{"compound": "Cs2TeO4", "space_group": "#139", "method": "MACE-MPA-0 (machine-learned potential)", "volume of the unit cell [Å³]": 283.2, "number of atoms in the cell": 14}
{"compound": "Rb2NpPuSe4", "space_group": "P2/m", "method": "r²SCAN+rVV10", "unit cell volume [Å³]": 255.1, "number of formula units Z": 1}
{"compound": "TiNbCr", "space_group": "#74", "method": "r2SCAN meta-GGA", "volume of the unit cell [Å³]": 197.2, "number of atoms in the cell": 12, "volume per atom [Å³]": 16.43}
{"compound": "Sr3NiO4", "space_group": "I-43m", "method": "r²SCAN+U", "volume of the unit cell [Å³]": 966.4, "number of atoms in the cell": 64}
{"compound": "BaHgSe2", "space_group": "#62", "method": "r²SCAN+rVV10", "cell volume V [Å³]": 486.7, "number of atoms in the cell": 16, "volume per atom [Å³]": 30.42}
{"compound": "Nb2Be17", "space_group": "R-3m", "method": "r2SCAN meta-GGA", "unit cell volume (hexagonal axes) [Å³]": 504.4, "number of formula units Z": 3}
{"compound": "Be5CdO6", "space_group": "Cm", "method": "MACE-MPA-0 (machine-learned potential)", "conventional cell volume (Z = 2) [Å³]": 203.6}
{"compound": "HoInH", "space_group": "#123", "method": "r2SCAN meta-GGA", "volume of the unit cell [Å³]": 53.01, "number of atoms in the cell": 3, "volume per atom [Å³]": 17.67}
{"compound": "AgCuAl2S4", "space_group": "I-42m", "method": "DFT-LDA", "cell volume V (16 atoms) [Å³]": 300.9}
{"compound": "In3GaSe2S2", "space_group": "#8", "method": "HSE06+D3(BJ)", "unit cell volume [Å³]": 368.8, "number of atoms in the cell": 16}
{"compound": "La10Zn6O21", "space_group": "Ima2", "method": "r²SCAN+U", "unit cell volume [Å³]": 2068, "number of formula units Z": 4, "volume per atom [Å³]": 13.97}
{"compound": "Ca2H2Te", "space_group": "#139", "method": "r2SCAN meta-GGA", "unit cell volume [Å³]": 189.5, "number of formula units Z": 2}
{"compound": "face-centered cubic Pt", "method": "DFT (PBEsol)", "cell volume (4 atoms) [Å³]": 60.21}
{"compound": "Pb2MnFeO6", "space_group": "#107", "method": "r²SCAN+rVV10", "volume of the conventional unit cell [Å³]": 235.0, "number of atoms in the cell": 20, "volume per atom [Å³]": 11.75}
{"compound": "YLu2Fe3O9", "space_group": "#36", "method": "PBE+U", "volume of the conventional unit cell [Å³]": 744.0, "number of formula units Z": 4}
{"compound": "SbH3", "space_group": "Ama2", "method": "CHGNet 0.3.0+D3(BJ) (machine-learned potential)", "volume of the conventional unit cell (Z = 4) [Å³]": 178.0, "volume per atom [Å³]": 11.12}
{"compound": "Nb3MoAl2B2", "space_group": "#156", "method": "DFT (PBEsol)", "cell volume [Å³]": 117.0, "number of formula units Z": 1}
{"compound": "BaSr4Ga2", "space_group": "#65", "method": "r2SCAN meta-GGA", "unit cell volume (Z = 2) [Å³]": 588.8}
{"compound": "Eu2H3Br", "space_group": "P-3m1", "method": "r2SCAN meta-GGA", "unit cell volume (6 atoms) [Å³]": 101.0}
{"compound": "LiAsTeS", "space_group": "#5", "method": "r²SCAN+D4", "cell volume V (Z = 4) [Å³]": 381.6, "volume per atom [Å³]": 23.85}
{"compound": "half-Heusler TiPdGe", "method": "DFT-LDA", "cell volume V (12 atoms) [Å³]": 198.4}
{"compound": "SrGaSn", "space_group": "#194", "method": "r²SCAN+rVV10", "unit cell volume (Z = 4) [Å³]": 335.3}
{"compound": "NiIn6", "space_group": "P4/mmm", "method": "r2SCAN meta-GGA", "conventional cell volume (7 atoms) [Å³]": 163.1}
{"compound": "ScNbSb", "space_group": "#139", "method": "r²SCAN+rVV10", "unit cell volume (12 atoms) [Å³]": 252.0}
{"compound": "Au2Al2Se3S", "space_group": "P1", "method": "r2SCAN meta-GGA", "volume of the unit cell [Å³]": 170.8, "number of formula units Z": 1}
{"compound": "Ni", "space_group": "#225", "method": "DFT-LDA", "unit cell volume (4 atoms) [Å³]": 40.14, "volume per atom [Å³]": 10.03}
{"compound": "Cu2Ti3O8", "space_group": "#12", "method": "SevenNet-l3i5 (machine-learned potential)", "unit cell volume (26 atoms) [Å³]": 295.2, "volume per atom [Å³]": 11.35}
{"compound": "Nb2WMo6", "space_group": "#12", "method": "r2SCAN meta-GGA", "volume of the conventional unit cell (18 atoms) [Å³]": 290.1}
{"compound": "KLiTa2O6", "space_group": "#146", "method": "SevenNet-l3i5 (machine-learned potential)", "volume of the unit cell (hexagonal axes) [Å³]": 471.9, "number of atoms in the cell": 30}
{"compound": "Fe3Rh", "space_group": "Fm-3m", "method": "r2SCAN meta-GGA", "unit-cell volume (Z = 4) [Å³]": 201.4, "volume per atom [Å³]": 12.59}
{"compound": "Ti2W3As4", "space_group": "#8", "method": "r2SCAN meta-GGA", "volume of the conventional unit cell [Å³]": 307.6, "number of atoms in the cell": 18, "volume per atom [Å³]": 17.09}
{"compound": "TiSb2O6F2", "space_group": "#147", "method": "DFT-LDA", "volume of the conventional unit cell (11 atoms) [Å³]": 158.5, "volume per atom [Å³]": 14.41}